Simulation summary

Within r2SCAN, monoclinic Ag3Au2 (C2/m) is found to have a volume of the unit cell (Z = 2) of 173.8 Å³. Within r2SCAN, hexagonal cadmium(II) telluride is found to have a cell volume V of 141.1 Å³ and a number of formula units Z of 2.